{"formula": "RbTa2Se4", "sg": "P-6m2, #187", "xc": "GGA-PBE", "unit cell volume [Å³]": 376.5, "number of atoms in the cell": 14, "volume per atom [Å³]": 26.89}
{"formula": "Tl2BiP2S7", "sg": "C2/c, #15", "xc": "GGA-PBE", "unit cell volume (Z = 8) [Å³]": 2718}
{"formula": "ZrTa2O7", "sg": "Cm, #8", "xc": "r²SCAN", "unit cell volume (Z = 6) [Å³]": 850.2, "volume per atom [Å³]": 14.17}
{"formula": "Sr2ScBiO6", "sg": "P21/c, #14", "xc": "r²SCAN+D3(BJ)-ATM", "unit cell volume [Å³]": 274.2, "number of atoms in the cell": 20}
{"formula": "CsSbSe2", "sg": "P21/c, #14", "xc": "r²SCAN+D4", "unit cell volume [Å³]": 575.2, "number of atoms in the cell": 16, "volume per atom [Å³]": 35.95}
{"formula": "Li2AgPSe3S", "sg": "Cm, #8", "xc": "SevenNet-0 (machine-learned potential)", "remark": "doubtful: it relaxed to a cell whose proportions differ from the given one's by over 8%", "unit cell volume (16 atoms) [Å³]": 376.3}
{"formula": "Au8Sn", "sg": "I4/mmm, #139", "xc": "r²SCAN+SOC", "unit cell volume [Å³]": 323.0, "number of formula units Z": 2}
{"formula": "MgF2", "sg": "Pa-3", "xc": "SevenNet-0 (machine-learned potential)", "unit cell volume (Z = 4) [Å³]": 124.8, "volume per atom [Å³]": 10.40}
{"formula": "RbNaPb2Br6", "sg": "P4/mmm", "xc": "SevenNet-l3i5 (machine-learned potential)", "unit cell volume [Å³]": 423.0, "number of formula units Z": 1}
{"formula": "K5AuSb2", "sg": "R-3m, #166", "xc": "GGA-PBE", "unit cell volume (hexagonal axes, Z = 3) [Å³]": 897.0}
{"formula": "Pb2SnS3", "sg": "Immm, #71", "xc": "r²SCAN", "unit cell volume (12 atoms) [Å³]": 311.7}
{"formula": "W3Pt2Ni", "sg": "P4/mmm, #123", "xc": "HSE06", "unit cell volume (Z = 1) [Å³]": 86.43, "volume per atom [Å³]": 14.41}
{"formula": "tetragonal BaTiO3", "sg": "P4mm, #99", "xc": "rigid-ion Morse (force field)", "remark": "doubtful", "unit cell volume (5 atoms) [Å³]": 64.13}
{"formula": "zinc-blende BP", "sg": "F-43m, #216", "xc": "SevenNet-l3i5+D3(BJ) (machine-learned potential)", "unit cell volume [Å³]": 90.93, "number of formula units Z": 4}
{"formula": "Ga16AlSn7O39F", "sg": "Pm, #6", "xc": "r²SCANh", "unit cell volume (64 atoms) [Å³]": 740.5, "volume per atom [Å³]": 11.57}
{"formula": "Li2ReRuP2", "sg": "P-4m2, #115", "xc": "r²SCAN", "unit cell volume (Z = 1) [Å³]": 92.88}